r²SCAN+U run on Sr2Cr3O8 (P-1), (001) surface, ending in Sr over 4 O, from the bulk band edges finished: surface ionization energy = 1.97 eV
r²SCAN run on RbNdZnSe3 (Cmcm), (010) surface (remark: 4f levels left out) finished: surface ionization energy = 3.59 eV
r²SCAN+SOC run on Cl1 Cs5 F4 (C2/m, No. 12), (110) facet, 8.1-Å-thick slab finished: surface ionization energy = 5.47 eV
HSE run on Cl18 Nb6 Rb2 V1 (R-3, No. 148), (01-12) facet, outermost layer Rb, subsurface Cl, from the bulk band edges finished: surface ionization energy = 4.60 eV